Computed values

crystal & symmetry & theory & result \\
\hline
CuK$_3$O$_2$ & P4$_2$/mnm & r²SCAN+U & cell volume V (Z = 2) 250.4 Å³ \\
Ag$_2$Sc$_{13}$ & P$\bar{1}$ & DFT (r2SCAN) & cell volume V (Z = 1) 354.6 Å³; volume per atom 23.64 Å³ \\